Calculations on Pt₂CsSe₃ (R3̄m) with r2SCAN+SOC (remark: The undoped crystal's own electrons and holes change the coefficient by 10 μV/K or more up to 10¹⁹ per cm³ at 900 K, and the second set's often at heavier doping and lower temperature too. Those values, of which some even have their sign reversed, hang on the gap, and on giving electrons and holes the same relaxation time. r2SCAN usually makes a gap too narrow. HSE06 gives these bands a gap of 1.59 eV) yield a conductivity-to-relaxation-time ratio (undoped, a direction, 600 K) of 0.00084 ×10¹⁸ per Ω m s, a conductivity-to-relaxation-time ratio (undoped, a direction, 900 K) of 0.042 ×10¹⁸ per Ω m s, a ratio of c-axis electrical conductivity to relaxation time at 600 K without doping of 0.00032 ×10¹⁸ per Ω m s and a ratio of c-axis electrical conductivity to relaxation time at 900 K without doping of 0.014 ×10¹⁸ per Ω m s.

With HISS, we obtain for Zn₄Cd₆Sr (P6̄m2) an average volume per atom of 21 Å3/atom.

With r²SCAN, we obtain for AgZrMg₄ (P4/mmm) a bulk modulus K of 57 GPa.

With r2SCAN+rVV10, we obtain for C₁₆H₁₁Cl₇CoN₃ (P1̄) a formation energy of -0.2 eV/atom.

Calculations on IrCuSrO₅ (C2/c) with r²SCAN (remark: has imaginary modes) yield a phonon ω_min (imaginary modes negative) of -50 cm^-1.

Calculations on holes in Li2TiSiO5 (P4/nmm) with r2SCAN+SOC yield a S (600 K, doping 1e+18 cm⁻³) of 657 μV K⁻¹, a S (600 K, doping 1e+19 cm⁻³) of 460 μV K⁻¹, a S (600 K, doping 1e+20 cm⁻³) of 267 μV K⁻¹ and a S (600 K, doping 1e+21 cm⁻³) of 114 μV K⁻¹.

With r2SCAN shifted to the HSE06 gap, we obtain for InTa₃P₆O₂₄ (Pc) an E_onset (direct absorption, α = 1/μm) of 5.53 eV, a theoretical absorption onset energy minus bandgap of 0.06 eV, an E_onset (direct absorption, α = 10/μm) of 5.65 eV, an absorption coefficient at 589 nm from direct transitions of 0.00 per μm and an ideal solar conversion efficiency of a 0.5 micron thick PV cell without phonon-assisted absorption of 0.0 %.

With r²SCAN, we obtain for AuPd₂Ca₆ (Immm) a N(E_F) of 0.59 per eV per atom.

With r²SCAN, we obtain for In₂Nd₂BaO₇ (P4₂/mnm) a square root of the c-axis mean-square displacement (MSD) of O at 298 K of 0.095 angstrom and a √⟨u_⊥c²⟩ of O at 298 K of 0.092 angstrom.

Calculations on ZnAg₃Ca₂ (Fmmm) with r²SCAN yield a bandwidth of hyperbolic dispersion of 0.00 eV and an average interband ε₂ between 800 and 2500 nm of 17.

Calculations on Al₃PAsSb (Cm) with mBJ yield a harmonic mean of the directional hole effective masses of 0.447 m_e.

With HSE, we obtain for GeSe2 (Fdd2) a theoretical smallest direct band-gap energy E_g,dir of 2.53 eV and a theoretical E_g^SOC of 2.47 eV. In experiments on GeSe2 (P21/c), the band gap is 2.5 eV (crystalline). In experiments on GeSe2 (amorphous), the optical gap is 2.18 eV (298 K, Tauc gap).

With r2SCAN+rVV10, we obtain for In₂SiSeS₂ (P1̄) a Si–S nearest-neighbor distance of 2.09 angstrom, a Si–Se nearest-neighbor distance of 2.23 angstrom and an In–S nearest-neighbor distance of 2.83 angstrom.

With HSE06+SOC, we obtain for conduction electrons in Au₃CsSe₂ (P3̄m1) a S (300 K, doping 1e+18 cm⁻³) of -508 μV K⁻¹, a S (300 K, doping 1e+19 cm⁻³) of -313 μV K⁻¹, a S (300 K, doping 1e+20 cm⁻³) of -139 μV K⁻¹ and a S (300 K, doping 1e+21 cm⁻³) of -49 μV K⁻¹.

Calculations on an a-In₀.₇Ti₀.₃O₁.₆₅/4H-SiC gate stack with r²SCAN (remark: a learned potential made the glass) yield a dielectric layer mass density of 5.661 g/cc and an electronic dielectric constant of the gate insulator of 4.396.

Calculations on Al₃GaIn₂N₆ (P3m1) with r²SCAN yield a lowest optical phonon frequency at Γ (imaginary shown as negative) of 60.16 cm^-1, a Tr(κ_L)/3 at 300 K of 69.91 W/(m·K), a phonon thermal conductivity κ_ph in the plane normal to c at 300 K of 91.52 W/(m·K) and a mean κ_lat of the monoisotopic crystal at T = 300 K of 72.61 W/(m·K).

Calculations on Np₃CeS₄ (Cmmm) with r²SCAN yield a N(E_F) with SOC of 0.60 per eV per atom.

With GGA-PBEsol, we obtain for CoLuSi (P4/nmm) a density of electronic states g(E) within roughly 0.4 eV on either side of the Fermi level of 0.753 states/eV per atom and a frequency of the highest optical mode at Γ in the computed cell of 375.4 cm^-1.

With PET-OMat-S (machine-learned potential), we obtain for Ga₂MgGeN₄ (I4̄2m) (-0.5% strain applied along the [001] axis) a lowest optical phonon frequency at Γ (imaginary shown as negative) of 196.9 cm^-1.

With PBEsol+SOC, we obtain for CoPdAg2In (P3m1) (+0.8% biaxial strain in the (0001) plane) a net magnetization of 0.4 μB per atom.

Calculations on SrYAgSe3 (Pnma) with r2SCAN+rVV10 yield a theoretical smallest direct band-gap energy E_g,dir of 1.72 eV.

Calculations on non-crystalline Ge₂₃Sb₁₁Se₆₆ with r2SCAN+rVV10 (remark: a learned potential made the glass) yield a mean Born charge of Ge of 2.43 e, a mean Born charge of Sb of 2.52 e and a mean Born charge of Se of -1.29 e.

With r²SCAN, we obtain for In₂Ni₂Ba (C2/m) a CIELAB lightness L* of 79, a CIELAB a* of 0.00, a colour coordinate b* of 9 and a CIELAB chroma of 9.

With RS-DDH, we obtain for Cs2AlGaC4O12 (P-1) a theoretical smallest valence-to-conduction band gap at the same k-point of 7.992 eV and an optical transition energy (median) of 16.92 eV.